DFT results

compound & functional & remark & result \\
\hline
P63/mmc CaIn2P2(10-10) on P-4m2 AlInAs2(100) [zincblende (110)] & r2SCAN+rVV10 & - & work of separation 0.86 J/m²; shortest distance across 2.37 Å; interface dipole -1.18 eV \\
I41md TaP(103) on R-3m Bi2Te2S(0001) & r2SCAN+rVV10 & this method failed a lab check: work of separation & work of separation 0.44 J/m² \\